| formula | symmetry | system | method | remark | result |
|---|---|---|---|---|---|
| dimagnesium silicate | Cmc2₁ | Ho substituting for Mg (HoMg), at (0, 0.11, 0), Wyckoff 4a | HSE06 | 4f levels left out | (−1/+1) charge transition level above the VBM 5.70 eV; (−1/+1) charge transition level below the CBM 1.04 eV |
| SnNb₂Ti | P4₂/mmc | Zr substituting for Nb (ZrNb), substituted fraction x = 1/16 | PET-OMAD-S (machine-learned potential) | - | substitution energy E_sub -0.1 eV |
| Pd₅MgP₄ | P2₁/c | - | r2SCAN+rVV10 | - | magnetization M 0.0 μ_B/atom |
| Hf4TiRh5 | P4/mmm | - | r²SCAN | elastically unstable | elastic stiffness C11 185 GPa; elastic stiffness C12 210 GPa; elastic stiffness C13 172 GPa; elastic stiffness C33 251 GPa; elastic stiffness C44 55.0 GPa; elastic stiffness C66 53.5 GPa |
| Ba₂PO₃N | Pnma | - | r²SCAN | - | E_hull 0.0 meV/atom; atomisation energy per atom 5.58 eV/atom; crystal density 5.44 g/cm3 |
| TiCaCsBr₆ | C2 | - | r2SCAN+U+rVV10 shifted to the HSE06 gap | - | calculated excess of the optical onset over the energy gap 0.16 eV; photon energy hν at the 10 per micron onset of direct absorption 4.05 eV; direct contribution to the absorption coefficient at 589 nm 0.00 per μm; photovoltaic efficiency limit of a 0.5 μm film from direct optical transitions 1.9 % |
| Ni₂Sc₅Ge | I4/mcm | - | r²SCAN | - | R at λ = 450 nm 46 %; R at λ = 550 nm 50 %; R at λ = 633 nm 54 %; R at λ = 650 nm 55 % |
| NpMnAgS₄ | Imma | - | r²SCAN | - | Mn–S nearest-neighbor distance 2.41 Å; Ag–S nearest-neighbor distance 2.49 Å; Np–S nearest-neighbor distance 2.64 Å |
| MnAs₂O₆ | P3̄1m | - | r2SCAN+U | without LO-TO splitting | maximum zone-center phonon frequency (no LO-TO splitting) 741 cm-1 |
| Sr₃BiN(110)/barium stannate (110) interface | - | - | r2SCAN+rVV10 | - | W_sep 1.23 J/m²; shortest nearest-neighbor distance across the interface 2.45 Å; interfacial dipole shift -2.56 eV |
| Mg3N2 | Ia-3 | Mn on Mg's site | the study of a defect in HSE06 (with r2SCAN's lattice and size correction) | - | HSE06 donor ionization energy 1.70 eV; distance of the deepest charge transition level from the closer band edge, calculated with HSE06 1.04 eV |
| ScGaB₂O₆ | R3̄ | n-type carriers | HSE06 with spin–orbit coupling | - | (S²σ/τ)_max at T = 300 K 17 ×10¹⁰ W/(m K² s); (S²σ/τ)_max at T = 600 K 32 ×10¹⁰ W/(m K² s); (S²σ/τ)_max at T = 900 K 36 ×10¹⁰ W/(m K² s) |
| CuY₃SiS₇ | P6₃ | Cu-on-Si antisite (CuSi) | HSE06 | further charges may be stable | (0/+1) charge transition level above the VBM 0.29 eV; (0/+1) charge transition level below the CBM 2.46 eV; (−2/0) charge transition level above the VBM 0.94 eV; (−2/0) charge transition level below the CBM 1.81 eV; (−3/−2) charge transition level above the VBM 1.52 eV; (−3/−2) charge transition level below the CBM 1.23 eV |
| SbGaTe₃ | P1̄ | - | r2SCAN+D3(BJ) | - | unit-cell edge length a 4.231 Å; b-axis lattice constant 6.888 Å; c-axis length 11.54 Å |
| Ba4Mo3TcO12 | Im-3m | double counting: following, bands: r2scan, kelvin: 600 | r2SCAN+DMFT at 600 K | - | share of the density of states projected onto magnetic ions at the poorer gap edge in dynamical mean-field theory (0 if there is no gap or a wide band sets it) 0.00 % |
| AlInN₂(100) [wurtzite (11-20)]/germanium nitride (101̄0) interface | - | - | r2SCAN+rVV10 with HSE06 band edges | - | valence-band edge of the film above that of the substrate 0.414 eV; conduction-band edge of the film above that of the substrate -0.894 eV |